Ce1 Cl6 Cs1 Li2 (R-3) by r2SCAN+U → quadrupole coupling size (Li) 0.0048 MHz, highest NQR line (Li) 0.0024 MHz, field gradient Vzz (Cl) 1.04 ×10²¹ V/m², field gradient's asymmetry (Cl) 0.71, quadrupole coupling size (Cl) 2.06 MHz, highest NQR line (Cl) 1.11 MHz
In4 Se8 Sn1 (R3m) by r2SCAN+rVV10 → density 5.75 g/cm³, energy above competing phases 12 meV/atom, cohesive energy 3.35 eV/atom
Bi2 Eu1 Mn1 (I4/mmm) by r2SCAN+rVV10 → unscreened plasma energy of free electrons 2.60 eV, least unscreened plasma energy over polarisations 0.27 eV, sunlight absorbed by an opaque piece 50 %, daylight through a 10 nm film 36 %, mean interband ε2 from 800 to 2500 nm 25
O1 Sb1 Se1 (I4/mmm) by SevenNet-0 (machine-learned potential) → volume 19.6 Å³ per atom
La2Ti2O7 (P21), interstitial Mg by r2SCAN, against HSE06's band edges → defect's deepest level, from the nearer band edge 0.37 eV
Al3 N4 Y1 (Cm), N-site C (C_N), crystallographic site 2a located at 0.57, 0, 0.27 by HSE06 → zero phonon line (hole capture at charge -1) 2.12 eV, relaxation energy (hole capture at charge -1) 0.57 eV, mean phonon energy (hole capture at charge -1) 70 meV, lower bound on the Huang Rhys factor (hole capture at charge -1) 8.2, classical barrier to nonradiative capture (hole capture at charge -1) 1.07 eV, emission peak if radiative (hole capture at charge -1) 1.55 eV
HfGeS (P4/nmm) by r2SCAN → electron phonon coupling lambda 0.17, three lowest branches share of lambda 22 %, superconducting temperature 0.00 K, superconducting temperature anisotropic 0.00 K, Sommerfeld coefficient with phonon enhancement 1.1 mJ/(K² mol of formula units), states of both spins at Fermi level 0.13 per eV per atom
C9H16BF4FeN5O3 (Cc) by r2SCAN+rVV10 → electrons per atom (filled shells, O 2p) 3.8, band centre from the valence band top (filled shells, O 2p) -6.70 eV, electrons per atom (filled shells, N 2p) 3.0, band centre from the valence band top (filled shells, N 2p) -6.41 eV, electrons per atom (filled shells, H 1s) 0.7, band centre from the valence band top (filled shells, H 1s) -4.67 eV
Mn1 Te2 (Pnnm) by r2SCAN → sizes of spin moments (with spin-orbit coupling, Mn) 4.34 μB
Ag2 Cs2 S4 Zr1 (C222) by r2SCAN+rVV10 → mean Bader basin volume (Cs) 36.5 Å³, mean Bader basin volume (Ag) 22.2 Å³, mean Bader basin volume (Zr) 13.8 Å³, mean Bader basin volume (S) 31.5 Å³
Ca1 Ga2 Pd2 (P4/nmm) by r2SCAN → width of hyperbolic range 0.00 eV, mean interband ε2 from 800 to 2500 nm 45
Ag2 Ga2 Se1 Te3 (C2), Ga-on-Ag antisite (Ga_Ag) by r2SCAN+rVV10 with HSE06 band edges (remark: further charges may be stable) → emission width at 300 K (hole capture at charge +1) 0.33 eV
Ti4CrTc5 (P4/mmm) by r2SCAN → permittivity at 633 nm (ε1) 0.41, permittivity at 633 nm (ε2) 24
Si6 V2 W1 (C222) by PET-OMat-S (machine-learned potential) → lowest optical phonon at the zone centre (negative if imaginary) 158.9 cm⁻¹
rock-salt YbTe by HSEsol → energy of formation -1.82 eV per atom
HfLuB4 (Pmmm) by r2SCAN → density of states within about 0.2 eV of the Fermi level 0.178 states/eV per atom, shear modulus (Hill average) 220.3 GPa, Young's modulus (Hill average) 495.5 GPa, Poisson's ratio (Hill average) 0.125, longitudinal speed of sound in a polycrystal 6.996 km/s, transverse speed of sound in a polycrystal 4.581 km/s